DFT results

We ran r2SCAN on amorphous HfO2 covered by Os3Sb (remark: a learned potential made the glass; this method failed a lab check: effective work function on HfO₂) and found that its effective work function (EWF) is 4.833 eV.
We ran r2SCAN on amorphous Al2O3 covered by largely disordered Tc3Ba, interfacial oxygen 7 nm⁻² (remark: a learned potential made the glass; this method failed its lab check) and found that its effective work function (EWF) is 3.113 eV.
When amorphous ZrO2 covered by Ru3Zr is calculated with r2SCAN (remark: a learned potential made the glass; this method failed a lab check: effective work function on HfO₂), the effective work function (EWF) is 4.18 eV.
We ran r2SCAN on amorphous HfO2 covered by largely disordered TlW, interfacial oxygen 2 nm⁻² (remark: a learned potential made the glass; this method failed its lab check) and found that its effective work function (EWF) is 4.209 eV.
When amorphous Al2O3 covered by MnNb is calculated with r2SCAN (remark: a learned potential made the glass; this method failed a lab check: effective work function on HfO₂), the effective work function (EWF) is 3.915 eV.
When amorphous HfO2 covered by RhRu is calculated with r2SCAN (remark: a learned potential made the glass; this method failed a lab check: effective work function on HfO₂), the effective work function (EWF) is 4.508 eV.
When amorphous HfO2 covered by crystalline Tc3Nb, interfacial oxygen 2 nm⁻² is calculated with r2SCAN (remark: a learned potential made the glass; this method failed its lab check), the effective work function (EWF) is 4.225 eV.
We ran r2SCAN on AuGa on amorphous ZrO2 (remark: a learned potential made the glass; this method failed a lab check: effective work function on HfO₂) and found that its effective work function (EWF) is 4.07 eV.
When amorphous HfO2 covered by crystalline MoZrN2, interfacial oxygen 7 nm⁻² is calculated with r2SCAN (remark: a learned potential made the glass; this method failed its lab check), the effective work function (EWF) is 5.011 eV.
When amorphous HfO2 covered by Bi3Ir is calculated with r2SCAN (remark: a learned potential made the glass; this method failed a lab check: effective work function on HfO₂), the effective work function (EWF) is 4.348 eV.
We ran r2SCAN on amorphous HfO2 covered by crystalline Hf3Nb, interfacial oxygen 2 nm⁻² (remark: a learned potential made the glass; this method failed its lab check) and found that its effective work function (EWF) is 3.572 eV.
We ran r2SCAN on amorphous HfO2 covered by largely disordered Be3Zr, interfacial oxygen 4.5 nm⁻² (remark: a learned potential made the glass; this method failed its lab check) and found that its effective work function (EWF) is 3.507 eV.
When amorphous HfO2 covered by InNi is calculated with r2SCAN (remark: a learned potential made the glass; this method failed a lab check: effective work function on HfO₂), the effective work function (EWF) is 4.050 eV.
We ran r2SCAN on amorphous Al2O3 covered by crystalline TiW (remark: a learned potential made the glass; this method failed its lab check) and found that its effective work function (EWF) is 4.304 eV.
We ran r2SCAN on Pb3Al on amorphous HfO2 (remark: a learned potential made the glass; this method failed a lab check: effective work function on HfO₂) and found that its effective work function (EWF) is 3.75 eV.
We ran r2SCAN on Mo3Hf on amorphous HfO2 (remark: a learned potential made the glass; this method failed a lab check: effective work function on HfO₂) and found that its effective work function (EWF) is 3.70 eV.
When amorphous HfO2 covered by crystalline Nb3WC4 is calculated with r2SCAN (remark: a learned potential made the glass; this method failed its lab check), the effective work function (EWF) is 4.105 eV.
We ran r2SCAN on amorphous HfO2 covered by CrRh (remark: a learned potential made the glass; this method failed a lab check: effective work function on HfO₂) and found that its effective work function (EWF) is 4.339 eV.
We ran r2SCAN on amorphous Al2O3 covered by InZn (remark: a learned potential made the glass; this method failed a lab check: effective work function on HfO₂) and found that its effective work function (EWF) is 3.800 eV.
When amorphous ZrO2 covered by SnZn is calculated with r2SCAN (remark: a learned potential made the glass; this method failed a lab check: effective work function on HfO₂), the effective work function (EWF) is 4.04 eV.